We ran r²SCAN+rVV10 with HSE06 band edges on K vacancy in K3OI (Pm-3m) (remark: further charges may be stable) and found that its zero phonon line (electron capture at charge 0) is 1.35 eV, its relaxation energy (electron capture at charge 0) is 0.56 eV, its mean phonon energy (electron capture at charge 0) is 29 meV, its lower bound on the Huang Rhys factor (electron capture at charge 0) is 19.5, its classical barrier to nonradiative capture (electron capture at charge 0) is 0.28 eV and its emission peak if radiative (electron capture at charge 0) is 0.79 eV.

We ran r²SCAN with HSE06 band edges on a Zr vacancy defect (VZr) in c-Zr3N4 (remark: further charges may be stable) and found that its zero phonon line (hole capture at charge +1) is 0.80 eV, its relaxation energy (hole capture at charge +1) is 0.48 eV, its mean phonon energy (hole capture at charge +1) is 81 meV, its lower bound on the Huang Rhys factor (hole capture at charge +1) is 6.0 and its classical barrier to nonradiative capture (hole capture at charge +1) is 0.05 eV.

We ran r²SCAN with HSE06 band edges on a Sr vacancy defect (VSr) in hexagonal Sr4Nb2O9 (#176) (4f site at (1/3, 2/3, 0.14)) (remark: further charges may be stable) and found that its zero phonon line (electron capture at charge -1) is 3.66 eV, its mean phonon energy (electron capture at charge -1) is 56 meV, its lower bound on the Huang Rhys factor (electron capture at charge -1) is 23.7, its classical barrier to nonradiative capture (electron capture at charge -1) is 1.04 eV and its emission peak if radiative (electron capture at charge -1) is 2.34 eV.

When Br on Se's site in delta-GaSe (P63mc) (site 2a at 0 0 0.36) is calculated with r²SCAN+rVV10 with HSE06 band edges, the zero phonon line (hole capture at charge 0) is 1.19 eV, the relaxation energy (hole capture at charge 0) is 0.70 eV, the mean phonon energy (hole capture at charge 0) is 15 meV, the lower bound on the Huang Rhys factor (hole capture at charge 0) is 47.1, the classical barrier to nonradiative capture (hole capture at charge 0) is 0.09 eV and the emission peak if radiative (hole capture at charge 0) is 0.49 eV.

We ran r²SCAN with HSE06 band edges on interstitial Ga in Ga2S3 (Imm2) and found that its zero phonon line (electron capture at charge +3) is 1.36 eV, its relaxation energy (electron capture at charge +3) is 0.45 eV, its mean phonon energy (electron capture at charge +3) is 23 meV, its lower bound on the Huang Rhys factor (electron capture at charge +3) is 19.0, its classical barrier to nonradiative capture (electron capture at charge +3) is 0.47 eV and its emission peak if radiative (electron capture at charge +3) is 0.91 eV.

We ran r²SCAN with HSE06 band edges on substitutional Mg on the Lu site (MgLu) in monoclinic LuY3O6 (#5) (4c (0.25, 0.28, 0.22)) and found that its zero phonon line (electron capture at charge 0) is 4.41 eV, its relaxation energy (electron capture at charge 0) is 1.04 eV, its mean phonon energy (electron capture at charge 0) is 50 meV, its lower bound on the Huang Rhys factor (electron capture at charge 0) is 20.9, its classical barrier to nonradiative capture (electron capture at charge 0) is 2.71 eV and its emission peak if radiative (electron capture at charge 0) is 3.36 eV.

We ran r²SCAN with HSE06 band edges on substitutional F on the O site (FO) in cubic Zn4P6ON12 (#217) and found that its zero phonon line (hole capture at charge -1) is 3.04 eV, its relaxation energy (hole capture at charge -1) is 1.28 eV, its mean phonon energy (hole capture at charge -1) is 37 meV, its lower bound on the Huang Rhys factor (hole capture at charge -1) is 35.0, its classical barrier to nonradiative capture (hole capture at charge -1) is 0.60 eV and its emission peak if radiative (hole capture at charge -1) is 1.75 eV.

We ran r²SCAN with HSE06 band edges on substitutional F on the O site (FO) in double perovskite Ba2MgWO6 (remark: further charges may be stable) and found that its zero phonon line (hole capture at charge 0) is 3.38 eV, its relaxation energy (hole capture at charge 0) is 0.99 eV, its mean phonon energy (hole capture at charge 0) is 77 meV, its lower bound on the Huang Rhys factor (hole capture at charge 0) is 12.9, its classical barrier to nonradiative capture (hole capture at charge 0) is 1.43 eV and its emission peak if radiative (hole capture at charge 0) is 2.39 eV.

We ran r²SCAN with HSE06 band edges on a Sb vacancy defect (VSb) in monoclinic OsSbSe (#14) and found that its zero phonon line (hole capture at charge -2) is 1.18 eV, its relaxation energy (hole capture at charge -2) is 0.07 eV, its emission peak if radiative (hole capture at charge -2) is 1.11 eV and its emission width at 300 K (hole capture at charge -2) is 0.14 eV.

We ran r²SCAN with HSE06 band edges on a Cu interstitial (Cu_i) in antifluorite Na2S and found that its zero phonon line (electron capture at charge +2) is 2.99 eV, its relaxation energy (electron capture at charge +2) is 0.47 eV, its emission peak if radiative (electron capture at charge +2) is 2.51 eV and its emission width at 300 K (electron capture at charge +2) is 0.39 eV.

We ran r²SCAN with HSE06 band edges on a Ga-on-P antisite defect (GaP) in wurtzite GaP (#186) and found that its zero phonon line (hole capture at charge -2) is 1.19 eV, its relaxation energy (hole capture at charge -2) is 0.21 eV, its mean phonon energy (hole capture at charge -2) is 29 meV, its lower bound on the Huang Rhys factor (hole capture at charge -2) is 7.4, its classical barrier to nonradiative capture (hole capture at charge -2) is 1.12 eV and its emission peak if radiative (hole capture at charge -2) is 0.98 eV.

We ran r²SCAN with HSE06 band edges on a Te vacancy defect (VTe) in monoclinic Ge(TeO3)2 (#14) and found that its zero phonon line (electron capture at charge 0) is 3.05 eV, its relaxation energy (electron capture at charge 0) is 1.87 eV, its mean phonon energy (electron capture at charge 0) is 58 meV, its lower bound on the Huang Rhys factor (electron capture at charge 0) is 32.5, its classical barrier to nonradiative capture (electron capture at charge 0) is 0.19 eV and its emission peak if radiative (electron capture at charge 0) is 1.18 eV.

When substitutional Sb on the Te site (SbTe) in trigonal BaPdTeO6 (#149) is calculated with r²SCAN with HSE06 band edges, the zero phonon line (electron capture at charge 0) is 2.03 eV, the relaxation energy (electron capture at charge 0) is 0.33 eV, the mean phonon energy (electron capture at charge 0) is 54 meV, the lower bound on the Huang Rhys factor (electron capture at charge 0) is 6.1, the classical barrier to nonradiative capture (electron capture at charge 0) is 2.22 eV and the emission peak if radiative (electron capture at charge 0) is 1.71 eV.

When interstitial Hf in BaHf2O5 (C2/m) is calculated with r²SCAN with HSE06 band edges (remark: further charges may be stable), the zero phonon line (hole capture at charge +3) is 4.05 eV, the relaxation energy (hole capture at charge +3) is 1.31 eV, the mean phonon energy (hole capture at charge +3) is 62 meV, the lower bound on the Huang Rhys factor (hole capture at charge +3) is 21.3, the classical barrier to nonradiative capture (hole capture at charge +3) is 1.43 eV and the emission peak if radiative (hole capture at charge +3) is 2.74 eV.

When substitutional N on the O site (NO) in ferroelectric SrBi2Ta2O9 (8b (0.16, 0.32, 0.48)) is calculated with r²SCAN with HSE06 band edges (remark: further charges may be stable), the zero phonon line (electron capture at charge 0) is 2.28 eV, the relaxation energy (electron capture at charge 0) is 1.16 eV, the mean phonon energy (electron capture at charge 0) is 50 meV, the lower bound on the Huang Rhys factor (electron capture at charge 0) is 23.2, the classical barrier to nonradiative capture (electron capture at charge 0) is 0.27 eV and the emission peak if radiative (electron capture at charge 0) is 1.11 eV.

We ran r²SCAN+rVV10 with HSE06 band edges on Sn on Bi's site in Ba2BiInS5 (Cmc21) (remark: further charges may be stable) and found that its zero phonon line (hole capture at charge -1) is 1.28 eV, its relaxation energy (hole capture at charge -1) is 0.58 eV, its mean phonon energy (hole capture at charge -1) is 25 meV, its lower bound on the Huang Rhys factor (hole capture at charge -1) is 22.8, its classical barrier to nonradiative capture (hole capture at charge -1) is 0.22 eV and its emission peak if radiative (hole capture at charge -1) is 0.71 eV.

We ran r²SCAN with HSE06 band edges on a H interstitial (H_i) in hexagonal Ca3Ge4 (#176) (remark: further charges may be stable) and found that its zero phonon line (hole capture at charge -1) is 0.42 eV, its relaxation energy (hole capture at charge -1) is 0.08 eV, its emission peak if radiative (hole capture at charge -1) is 0.34 eV and its emission width at 300 K (hole capture at charge -1) is 0.16 eV.

We ran r²SCAN with HSE06 band edges on a F vacancy defect (VF) in orthorhombic Ba2Y(CO3)2F3 (#60) (4c (0, 0.1, 0.25)) (remark: further charges may be stable) and found that its zero phonon line (hole capture at charge 0) is 5.29 eV, its relaxation energy (hole capture at charge 0) is 1.16 eV, its mean phonon energy (hole capture at charge 0) is 48 meV, its lower bound on the Huang Rhys factor (hole capture at charge 0) is 24.4, its classical barrier to nonradiative capture (hole capture at charge 0) is 3.66 eV and its emission peak if radiative (hole capture at charge 0) is 4.13 eV.

We ran r²SCAN with HSE06 band edges on a Sn vacancy defect (VSn) in monoclinic Hf3SnO8 (#3) and found that its zero phonon line (electron capture at charge -3) is 3.47 eV, its relaxation energy (electron capture at charge -3) is 1.22 eV, its mean phonon energy (electron capture at charge -3) is 51 meV, its lower bound on the Huang Rhys factor (electron capture at charge -3) is 24.0, its classical barrier to nonradiative capture (electron capture at charge -3) is 1.04 eV and its emission peak if radiative (electron capture at charge -3) is 2.25 eV.

We ran r²SCAN with HSE06 band edges on Ca on Ga's site in CaGa2Se4 (Fddd) (site 32h at 0.08 0.3 0.25) (remark: further charges may be stable) and found that its zero phonon line (electron capture at charge 0) is 2.31 eV, its relaxation energy (electron capture at charge 0) is 0.54 eV, its mean phonon energy (electron capture at charge 0) is 25 meV, its lower bound on the Huang Rhys factor (electron capture at charge 0) is 21.8, its classical barrier to nonradiative capture (electron capture at charge 0) is 1.44 eV and its emission peak if radiative (electron capture at charge 0) is 1.77 eV.

We ran r²SCAN with HSE06 band edges on a H interstitial (H_i) in tetragonal K2MgH4 (#139) and found that its zero phonon line (hole capture at charge -1) is 2.53 eV, its relaxation energy (hole capture at charge -1) is 1.41 eV, its emission peak if radiative (hole capture at charge -1) is 1.12 eV and its emission width at 300 K (hole capture at charge -1) is 0.73 eV.

We ran r²SCAN with HSE06 band edges on Dy on the In site in triclinic ordered In$_{0.5}$Ga$_{1.5}$O$_{3}$ (No. 2) and found that its zero phonon line (electron capture at charge +1) is 3.00 eV, its relaxation energy (electron capture at charge +1) is 1.15 eV, its mean phonon energy (electron capture at charge +1) is 54 meV, its lower bound on the Huang Rhys factor (electron capture at charge +1) is 21.3, its classical barrier to nonradiative capture (electron capture at charge +1) is 0.74 eV and its emission peak if radiative (electron capture at charge +1) is 1.85 eV.

We ran r²SCAN with HSE06 band edges on Al on Hf's site in Ba3Hf2O7 (I4/mmm) (remark: further charges may be stable) and found that its zero phonon line (electron capture at charge 0) is 4.06 eV, its relaxation energy (electron capture at charge 0) is 0.99 eV, its mean phonon energy (electron capture at charge 0) is 52 meV, its lower bound on the Huang Rhys factor (electron capture at charge 0) is 19.2, its classical barrier to nonradiative capture (electron capture at charge 0) is 2.37 eV and its emission peak if radiative (electron capture at charge 0) is 3.07 eV.

We ran hybrid DFT (HSE06) on substitutional vanadium on the Sn site in orthorhombic TiSn3O8 (#71) (2b (0, 0.5, 0.5)) and found that its zero phonon line (hole capture at charge -1) is 2.36 eV, its relaxation energy (hole capture at charge -1) is 0.94 eV, its mean phonon energy (hole capture at charge -1) is 80 meV, its lower bound on the Huang Rhys factor (hole capture at charge -1) is 11.7, its classical barrier to nonradiative capture (hole capture at charge -1) is 0.54 eV and its emission peak if radiative (hole capture at charge -1) is 1.42 eV.

When interstitial As in monoclinic As2Se3 (P21/c) is calculated with DD-RSH-CAM (remark: further charges may be stable), the zero phonon line (electron capture at charge +2) is 1.70 eV, the relaxation energy (electron capture at charge +2) is 0.60 eV, the emission peak if radiative (electron capture at charge +2) is 1.10 eV and the emission width at 300 K (electron capture at charge +2) is 0.42 eV.

We ran r²SCAN with HSE06 band edges on substitutional B on the O site (BO) in ferroelectric orthorhombic ZrO2 (Wyckoff position 4a (0.23, 0.96, 0.75)) (remark: further charges may be stable) and found that its zero phonon line (hole capture at charge +1) is 3.69 eV, its relaxation energy (hole capture at charge +1) is 0.81 eV, its mean phonon energy (hole capture at charge +1) is 70 meV, its lower bound on the Huang Rhys factor (hole capture at charge +1) is 11.6, its classical barrier to nonradiative capture (hole capture at charge +1) is 2.53 eV and its emission peak if radiative (hole capture at charge +1) is 2.87 eV.

We ran r²SCAN with HSE06 band edges on substitutional Hf on the Sm site (HfSm) in monoclinic CsSm(CO3)2 (#15) (remark: further charges may be stable) and found that its zero phonon line (hole capture at charge 0) is 4.94 eV, its relaxation energy (hole capture at charge 0) is 0.74 eV, its mean phonon energy (hole capture at charge 0) is 115 meV, its classical barrier to nonradiative capture (hole capture at charge 0) is 5.99 eV, its emission peak if radiative (hole capture at charge 0) is 4.20 eV and its emission width at 300 K (hole capture at charge 0) is 0.69 eV.

When substitutional Fe on the Zn site (FeZn) in orthorhombic HgZn3Se4 (#31) (Wyckoff position 2a (0, 0.83, 0.49)) is calculated with r²SCAN+rVV10 with HSE06 band edges (remark: further charges may be stable), the zero phonon line (electron capture at charge +1) is 0.98 eV, the relaxation energy (electron capture at charge +1) is 0.19 eV, the mean phonon energy (electron capture at charge +1) is 23 meV, the lower bound on the Huang Rhys factor (electron capture at charge +1) is 8.3, the classical barrier to nonradiative capture (electron capture at charge +1) is 0.83 eV and the emission peak if radiative (electron capture at charge +1) is 0.79 eV.

When Ca vacancy in SrCaMgSbAs (Cmc21) is calculated with r²SCAN+rVV10 with HSE06 band edges (remark: further charges may be stable), the zero phonon line (electron capture at charge +2) is 1.01 eV, the relaxation energy (electron capture at charge +2) is 0.46 eV, the mean phonon energy (electron capture at charge +2) is 15 meV, the lower bound on the Huang Rhys factor (electron capture at charge +2) is 31.2, the classical barrier to nonradiative capture (electron capture at charge +2) is 0.17 eV and the emission peak if radiative (electron capture at charge +2) is 0.55 eV.

We ran r²SCAN with HSE06 band edges on N on O's site in Sc2In4O9 (P-3c1) (site 12g at 0.04 0.36 0.92) (remark: further charges may be stable) and found that its zero phonon line (hole capture at charge -1) is 2.17 eV, its relaxation energy (hole capture at charge -1) is 0.89 eV, its mean phonon energy (hole capture at charge -1) is 53 meV, its lower bound on the Huang Rhys factor (hole capture at charge -1) is 16.6, its classical barrier to nonradiative capture (hole capture at charge -1) is 0.46 eV and its emission peak if radiative (hole capture at charge -1) is 1.28 eV.

When a Cd-on-Te antisite defect (CdTe) in tetragonal CdBeTe2 (#122) is calculated with r²SCAN+rVV10 with HSE06 band edges, the zero phonon line (electron capture at charge +1) is 1.63 eV, the relaxation energy (electron capture at charge +1) is 0.38 eV, the mean phonon energy (electron capture at charge +1) is 23 meV, the lower bound on the Huang Rhys factor (electron capture at charge +1) is 16.6, the classical barrier to nonradiative capture (electron capture at charge +1) is 1.02 eV and the emission peak if radiative (electron capture at charge +1) is 1.25 eV.

When Cu on Tb's site in Tb3CuSiSe7 (P63) is calculated with r²SCAN with HSE06 band edges, the zero phonon line (electron capture at charge -1) is 1.31 eV, the relaxation energy (electron capture at charge -1) is 0.29 eV and the emission width at 300 K (electron capture at charge -1) is 0.30 eV.